Simulation summary

Within r²SCAN, KNaO in P4/nmm (at 300 K) is found to have a frequency below which heat is carried in 100 nm grains (50%) of 125 cm-1 and a frequency below which heat is carried in 100 nm grains (90%) of 292 cm-1.